{"formula": "monoclinic Ga6SbPS4", "sg": "C2/m", "xc": "GGA-PBE", "conventional cell volume [Å³]": 467.1, "number of formula units Z": 2}
{"formula": "orthorhombic GdThPd2", "sg": "Amm2", "xc": "r²SCAN", "unit-cell volume [Å³]": 189.5, "number of formula units Z": 2}
{"formula": "TaPtRhZn", "sg": "I-4m2", "xc": "HSE", "unit-cell volume (Z = 2) [Å³]": 118.5}
{"formula": "ThCu2Ge2", "sg": "I4/mmm", "xc": "GGA-PBEsol", "volume of the unit cell (Z = 2) [Å³]": 171.2, "volume per atom [Å³]": 17.12}
{"formula": "Pt5Cu4Sb", "sg": "P-1", "xc": "r²SCAN", "unit cell volume [Å³]": 145.4, "number of formula units Z": 1}
{"formula": "trigonal CsMnTiBr6", "sg": "P312", "xc": "r2SCAN+U+rVV10", "unit cell volume [Å³]": 325.5, "number of formula units Z": 1}
{"formula": "Ba3SrSbBr5", "sg": "Imm2", "xc": "r²SCAN", "remark": "doubtful: two programs disagree under PBEsol", "unit cell volume (20 atoms) [Å³]": 814.2}
{"formula": "hexagonal V4GaC2P", "sg": "P-6m2", "xc": "r²SCAN", "volume of the unit cell [Å³]": 91.36, "number of atoms in the cell": 8}
{"formula": "Ti3ZrO8", "sg": "P-4m2", "xc": "PET-MAD-S 1.6 (machine-learned potential)", "conventional cell volume [Å³]": 123.0, "number of formula units Z": 1, "volume per atom [Å³]": 10.25}
{"formula": "L12-ordered CrPt3", "xc": "GGA-PBEsol", "unit cell volume (Z = 1) [Å³]": 57.51}
{"formula": "cubic GdPd6Hg", "sg": "Fm-3m", "xc": "r²SCAN", "volume of the conventional unit cell [Å³]": 535.7, "number of atoms in the cell": 32, "volume per atom [Å³]": 16.74}
{"formula": "Co3CuNi4", "sg": "P2/m", "xc": "GGA-PBEsol", "volume of the conventional unit cell [Å³]": 84.05, "number of atoms in the cell": 8}
{"formula": "orthorhombic Cu2SnS2Se", "sg": "Imm2", "xc": "GGA-PBEsol", "cell volume [Å³]": 246.6, "number of formula units Z": 2}
{"formula": "Zn2SeTe", "sg": "I-42d", "xc": "BEEF-vdW", "volume of the unit cell [Å³]": 432.2, "number of atoms in the cell": 16}
{"formula": "triclinic GdBiI5Br", "sg": "P1", "xc": "r2SCAN+rVV10", "cell volume V [Å³]": 335.2, "number of formula units Z": 1, "volume per atom [Å³]": 41.90}
{"formula": "rhombohedral Ga5Al3P8", "sg": "R3m", "xc": "r²SCAN", "unit cell volume (hexagonal axes) [Å³]": 976.1, "number of formula units Z": 3}
{"formula": "orthorhombic Ni3Sn", "sg": "Pmmn", "xc": "rSCAN", "unit cell volume (Z = 2) [Å³]": 100.1}
{"formula": "trigonal CaAgCl3", "sg": "P-31m", "xc": "GGA-PBEsol", "unit cell volume (10 atoms) [Å³]": 256.2}
{"formula": "hexagonal YScCS", "sg": "P6_3mc", "xc": "GGA-PBEsol", "cell volume V (8 atoms) [Å³]": 133.7}
{"formula": "Ti4Al2CO", "sg": "P-3m1", "xc": "GGA-PBEsol", "unit cell volume (Z = 1) [Å³]": 105.2}
{"formula": "GdTeCl", "sg": "Pmmn", "xc": "r²SCAN", "cell volume V (6 atoms) [Å³]": 211.7}
{"formula": "rhombohedral Mg2Mn3S2Te3", "sg": "R3m", "xc": "GGA-PBEsol", "cell volume V (hexagonal axes) [Å³]": 816.0, "number of formula units Z": 3}
{"formula": "TiNbMoAl", "sg": "P4mm", "xc": "r²SCAN", "unit cell volume [Å³]": 65.61, "number of atoms in the cell": 4, "volume per atom [Å³]": 16.40}
{"formula": "trigonal Mg2Al2Se3Te2", "sg": "P-3m1", "xc": "r2SCAN+D3(BJ)", "unit-cell volume (Z = 1) [Å³]": 232.7}
{"formula": "monoclinic Mo3S4Te2", "sg": "Cm", "xc": "r2SCAN+rVV10", "unit cell volume (Z = 2) [Å³]": 368.4}
{"formula": "tetragonal Ti2Nb4Ni5Ru", "sg": "I4mm", "xc": "PET-OMat-S (machine-learned potential)", "conventional cell volume (24 atoms) [Å³]": 345.1}
{"formula": "monoclinic PbZnSSe", "sg": "Cm", "xc": "GGA-PBEsol", "unit-cell volume [Å³]": 388.8, "number of formula units Z": 4}
{"formula": "tetragonal Cs3BrI2", "sg": "I4/mmm", "xc": "GGA-PBEsol", "unit cell volume [Å³]": 635.5, "number of formula units Z": 2}
{"formula": "trigonal Ga2AlAs3", "sg": "P3m1", "xc": "PET-OMAD-S+D3(BJ) (machine-learned potential)", "unit-cell volume (Z = 1) [Å³]": 132.6}
{"formula": "HfSiO4", "sg": "Cmmm", "xc": "revTPSS", "cell volume V [Å³]": 122.5, "number of atoms in the cell": 12}
{"formula": "ZrSi3", "sg": "Cmcm", "xc": "r²SCAN", "volume of the conventional unit cell [Å³]": 265.0, "number of atoms in the cell": 16, "volume per atom [Å³]": 16.56}
{"formula": "rhombohedral sodium metathioantimonite", "sg": "R3", "xc": "r²SCAN", "cell volume V (hexagonal axes) [Å³]": 1002, "number of formula units Z": 9}